DFT results

TaNbIr6 in P-6m2 | TM | unit cell volume 117.5 Å³ | number of atoms in the cell 8
AlB2-type tantalum diboride | optB88-vdW | unit cell volume (3 atoms) 27.60 Å³
BiSbSTe2 in R3m, #160 | PBE+D3(BJ) | unit cell volume (hexagonal axes) 443.8 Å³ | number of formula units Z 3 | volume per atom 29.59 Å³
Hf4TeS in Amm2 | SevenNet-l3i5 (machine-learned potential) | cell volume 257.9 Å³ | number of atoms in the cell 12
rubidium trichlorostannate (RbSnCl3) in Amm2, #38 | PET-OMat-S (machine-learned potential) (remark: doubtful: it relaxed to a cell whose proportions differ from the given one's by over 8%) | unit cell volume 387.1 Å³ | number of atoms in the cell 10
ZrAl2Ga in P4/mmm, #123 | DFT (r2SCAN) | unit cell volume 67.78 Å³ | number of formula units Z 1
Co2Ni3Al3 in Amm2 | MEAM (force field) | cell volume V (Z = 2) 188.6 Å³
Rb4Pd2AsP3 in Pm, #6 | MACE-MPA-0 (machine-learned potential) | unit cell volume (10 atoms) 303.8 Å³